Calculated properties

When the iridium gallium boride Ir3Ga2B (space group #25) is calculated with DFT-r2SCAN, the cell volume V (6 atoms) is 79.24 Å³ and the volume per atom is 13.21 Å³.

We ran DFT-r2SCAN on HfZrTiSi4SbSe (space group #38) and found that its unit-cell volume (Z = 4) is 633.6 Å³.

We ran DFT-r2SCAN on scandium(III) phosphate (space group #14) and found that its conventional cell volume (Z = 2) is 111.0 Å³.

We ran PET-OMat-S (machine-learned potential) on Hf2Pd intermetallic (space group #139) and found that its unit cell volume is 117.3 Å³, its number of atoms in the cell is 6 and its volume per atom is 19.55 Å³.

We ran DFT-PBEsol on PdRh3 intermetallic (space group #187) and found that its cell volume (Z = 1) is 55.26 Å³.

When dilithium cyanamide (space group #58) is calculated with r²SCAN+rVV10, the conventional cell volume is 102.3 Å³, the number of atoms in the cell is 10 and the volume per atom is 10.23 Å³.

When tetragonal yttrium(III) phosphate is calculated with DFT-r2SCAN, the unit cell volume is 287.0 Å³ and the number of atoms in the cell is 24.

When the scandium aluminum indium nitride Sc2Al3InN6 (space group #1) is calculated with DFT-PBEsol, the conventional cell volume is 148.9 Å³ and the number of formula units Z is 1.

When HfZrC2 (space group P4/mmm) is calculated with PET-OMat-S (machine-learned potential), the unit-cell volume (4 atoms) is 51.17 Å³ and the volume per atom is 12.79 Å³.

When ordered Mg0.2Cd0.8S (space group #119) is calculated with optB86b-vdW, the unit cell volume is 497.0 Å³, the number of atoms in the cell is 20 and the volume per atom is 24.85 Å³.

We ran DFT-r2SCAN on Sr2MgP2 (space group Cmc21) and found that its unit cell volume (20 atoms) is 539.1 Å³.

We ran MACE-MPA-0 (machine-learned potential) on OsGe (space group P213) and found that its cell volume (Z = 4) is 120.1 Å³.

We ran PET-OMAD-S (machine-learned potential) on TiWO5 (space group Pmc21) and found that its volume of the unit cell is 228.9 Å³ and its number of atoms in the cell is 14.

When ordered Ge0.125Si0.875 (space group #215) is calculated with PET-OMat-S (machine-learned potential), the cell volume (8 atoms) is 166.1 Å³.

We ran DFT-PBEsol on BaSr3In4P4 (space group I4mm) and found that its unit cell volume is 690.0 Å³, its number of formula units Z is 2 and its volume per atom is 28.75 Å³.

When the lithium gold oxide LiAuO (space group #70) is calculated with DFT-PBE, the unit cell volume is 638.7 Å³ and the number of formula units Z is 16.

When face-centered cubic metallic lithium is calculated with LAK, the volume of the conventional unit cell is 83.75 Å³ and the number of atoms in the cell is 4.

When ScHf3Ti2 intermetallic (space group #38) is calculated with HSE03, the unit-cell volume is 253.1 Å³ and the number of formula units Z is 2.

We ran r²SCAN+rVV10 on HfIrSiTe6 (space group #10) and found that its unit-cell volume (Z = 8) is 2176 Å³.

We ran PBE+D3(BJ) on Sn3ZnO4 (space group P4mm) and found that its unit cell volume is 137.5 Å³, its number of atoms in the cell is 8 and its volume per atom is 17.19 Å³.

When the strontium cobalt oxide Sr3CoO5 (space group #140) is calculated with r²SCAN+U, the unit cell volume is 527.8 Å³, the number of atoms in the cell is 36 and the volume per atom is 14.66 Å³.

We ran r²SCAN+rVV10 on ordered SrSe0.25S0.75 (space group #65) and found that its unit cell volume is 448.0 Å³ and its number of atoms in the cell is 16.

We ran DFT-PBEsol on bcc elemental iron and found that its conventional cell volume is 21.67 Å³ and its number of atoms in the cell is 2.

When Sc2TaC2 (space group C2/c) is calculated with PET-MAD-S 1.6 (machine-learned potential), the unit cell volume is 293.6 Å³, the number of formula units Z is 4 and the volume per atom is 14.68 Å³.

We ran AM05 on Mg2CdHg4S7 (space group R3m) and found that its unit cell volume (hexagonal axes, Z = 3) is 1052 Å³.

When PdAu3Al4 (space group Cc) is calculated with DFT-PBEsol, the unit cell volume is 529.0 Å³ and the number of formula units Z is 4.

When barium aluminum sulfide (space group #125) is calculated with AM05, the cell volume V is 354.3 Å³, the number of atoms in the cell is 14 and the volume per atom is 25.31 Å³.

We ran DFT-PBE on the barium lead tin oxide Ba2PbSnO6 (space group #123) and found that its volume of the conventional unit cell is 154.9 Å³ and its number of atoms in the cell is 10.

We ran DFT-r2SCAN on TaNbSn intermetallic (space group #62) and found that its unit-cell volume (Z = 4) is 227.9 Å³.

We ran DFT-PBE on the strontium zirconium niobium oxide Sr2ZrNbO6 (space group #123) and found that its volume of the unit cell (10 atoms) is 139.7 Å³.

We ran DFT-r2SCAN on GdNpO4 (space group P4/mmm) and found that its volume of the conventional unit cell is 77.04 Å³, its number of formula units Z is 1 and its volume per atom is 12.84 Å³.

When YCO (space group #12) is calculated with DFT-PBEsol, the unit cell volume (Z = 4) is 166.1 Å³.